Simulation summary

Ni5Ir3 (Cmmm); r2SCAN; net magnetic moment per f.u. 2.68 Bohr magnetons